cubic NiSi2 (nickel disilicide) (#225), external pressure of 2 GPa
functional: PBEsol
remark: without LO-TO splitting
highest Γ-point phonon frequency: 338 1/cm

AlB2-type tantalum diboride (#191), -1% biaxial strain parallel to (11-20)
functional: r²SCAN
remark: without LO-TO splitting
highest Γ-point phonon frequency: 838 1/cm